First-principles data

At the the RPA on the volume (on r2SCAN's orbitals) level, Li8TiO6 (P63cm) shows a V0 (RPA) of 9.46 A^3/atom.